Task: estimate the PBEsol + spin-orbit coupling result for AuInN2Ti4 (P-6m2, #187).
Answer: superconducting critical temperature T_c at μ* = 0.10 0.37 K and superconducting critical temperature T_c at μ* = 0.16 0.00 K

Task: estimate the r²SCAN result for Sc3Si5 (Fdd2, #43).
Answer: superconducting critical temperature T_c at μ* = 0.10 0.56 K and superconducting critical temperature T_c at μ* = 0.16 0.00 K

Q: What does r²SCAN give for HfSiV (P4/nmm, #129)?
A: The superconducting critical temperature T_c at μ* = 0.10 is 0.00 K and the superconducting critical temperature T_c at μ* = 0.16 is 0.00 K.

Q: What does r²SCAN give for CaPd3Sc2 (P4/mmm, #123)?
A: The superconducting critical temperature T_c at μ* = 0.10 is 0.00 K and the superconducting critical temperature T_c at μ* = 0.16 is 0.00 K.

Q: What does r²SCAN give for monoclinic C5Nb6?
A: The superconducting critical temperature T_c at μ* = 0.10 is 5.5 K and the superconducting critical temperature T_c at μ* = 0.16 is 1.9 K.

Q: What does r²SCAN give for ZrZn2Ge2 (Cmcm)?
A: The superconducting critical temperature T_c at μ* = 0.10 is 0.88 K and the superconducting critical temperature T_c at μ* = 0.16 is 0.15 K.

Task: estimate the PBEsol + spin-orbit coupling result for CrSi2-type HfSn2.
Answer: superconducting critical temperature T_c at μ* = 0.10 0.17 K and superconducting critical temperature T_c at μ* = 0.16 0.00 K

Q: What does r²SCAN give for Hf2Ag (I4/mmm)?
A: The superconducting critical temperature T_c at μ* = 0.10 is 0.00 K and the superconducting critical temperature T_c at μ* = 0.16 is 0.00 K.

Q: What does r²SCAN give for D022 Ga3Ta?
A: The superconducting critical temperature T_c at μ* = 0.10 is 0.00 K and the superconducting critical temperature T_c at μ* = 0.16 is 0.00 K.

Q: What does PBEsol + spin-orbit coupling give for ordered Hf0.5Ti0.5B2 (P6/mmm, #191)?
A: The superconducting critical temperature T_c at μ* = 0.10 is 0.00 K and the superconducting critical temperature T_c at μ* = 0.16 is 0.00 K.

Q: What does r²SCAN give for ordered Mg0.5Zn0.5Ag (Fm-3m, #225)?
A: The superconducting critical temperature T_c at μ* = 0.10 is 0.00 K and the superconducting critical temperature T_c at μ* = 0.16 is 0.00 K.

Q: What does r²SCAN give for Ag4MgZn4 (I4/mmm, #139)?
A: The superconducting critical temperature T_c at μ* = 0.10 is 0.31 K and the superconducting critical temperature T_c at μ* = 0.16 is 0.00 K.

Q: What does PBEsol + spin-orbit coupling give for HfCuSn (P63mc)?
A: The superconducting critical temperature T_c at μ* = 0.10 is 0.00 K and the superconducting critical temperature T_c at μ* = 0.16 is 0.00 K.

Task: estimate the r²SCAN result for SiSrZn (P63/mmc, #194).
Answer: superconducting critical temperature T_c at μ* = 0.10 0.00 K and superconducting critical temperature T_c at μ* = 0.16 0.00 K

Q: What does PBEsol + spin-orbit coupling give for Au2LaSi2 (I4/mmm, #139)?
A: The superconducting critical temperature T_c at μ* = 0.10 is 0.14 K and the superconducting critical temperature T_c at μ* = 0.16 is 0.00 K.

Task: estimate the PBEsol + spin-orbit coupling result for RhSn (P213).
Answer: superconducting critical temperature T_c at μ* = 0.10 0.00 K and superconducting critical temperature T_c at μ* = 0.16 0.00 K